{"formula": "Be3CdS2Se2", "sg": "R3m, rhombohedral", "xc": "r2SCAN", "lowest optical-branch frequency at the BZ center (negative for an imaginary mode) [cm-1]": 43.67, "average electronic part of the relative permittivity": 5.625, "direction-averaged n(0)": 2.372}
{"formula": "ordered In0.2Al0.8Sb0.2As0.8", "sg": "R3m, rhombohedral", "case": "under biaxial strain of +1% in the (11-20) plane, other dimensions fixed", "xc": "PBEsol", "lowest optical-branch frequency at the BZ center (negative for an imaginary mode) [cm-1]": 37.01}
{"formula": "ordered Fe3Sn0.5Si0.5", "sg": "P4/mmm, tetragonal", "xc": "PBEsol", "lowest optical-branch frequency at the BZ center (negative for an imaginary mode) [cm-1]": 115.8}
{"formula": "TiMoSi2C4", "sg": "P3m1", "case": "at 4 GPa", "xc": "PBEsol", "lowest optical-branch frequency at the BZ center (negative for an imaginary mode) [cm-1]": 85.66}